Computed values

DFT (r2SCAN) predicts that Ni3B [Pnma] (remark: without LO-TO splitting) has a highest-frequency Γ mode without LO–TO splitting of 654 1/cm.

EAM (force field) predicts that W₂Co₃Al [Cmmm] (remark: without LO-TO splitting) has a highest-frequency Γ mode without LO–TO splitting of 312 1/cm.

MEAM (force field) predicts that Mn₂Fe₂Ni [I4mm] (uniaxial strain ε = -0.5% along [001]) (remark: without LO-TO splitting) has a highest-frequency Γ mode without LO–TO splitting of 253 1/cm.

DFT (r2SCAN) predicts that ε1-Cu₃Ge (uniaxial strain ε = -1.5% along [001]) (remark: without LO-TO splitting) has a highest-frequency Γ mode without LO–TO splitting of 239 1/cm.

DFT-PBEsol predicts that Sc4AgNi2Li [R-3m] (remark: without LO-TO splitting) has a highest-frequency Γ mode without LO–TO splitting of 403 1/cm.

PET-MAD-S 1.6 (machine-learned potential) gives Mg3Ga2O6 [R3m] (remark: without LO-TO splitting) a highest-frequency Γ mode without LO–TO splitting of 731 1/cm.

r²SCAN+D3(BJ) predicts that Hf2TiS2Se4 [P3m1] (-1.5% biaxial strain in the (0001) plane) (remark: without LO-TO splitting) has a highest-frequency Γ mode without LO–TO splitting of 337 1/cm.

SevenNet-l3i5 (machine-learned potential) gives In₄NP₂Sb [P-4m2] (remark: without LO-TO splitting) a highest-frequency Γ mode without LO–TO splitting of 375 1/cm.